Computed values

We ran DFT (LDA) on SnO$_2$ (tin dioxide) (P6$_2$22) and found that its unit cell volume (9 atoms) is 196.6 Å³.
We ran DFT-r2SCAN on cristobalite-type phosphorus oxynitride (I2$_1$2$_1$2$_1$) and found that its conventional cell volume (12 atoms) is 149.0 Å³.
We ran DFT-r2SCAN on HfNi9Ge2 (P4/mmm) and found that its volume of the unit cell is 138.5 Å³, its number of atoms in the cell is 12 and its volume per atom is 11.54 Å³.
We ran PBE+U on NaLiV$_4$O$_8$ (P$\bar{1}$) and found that its unit cell volume is 318.9 Å³ and its number of atoms in the cell is 28.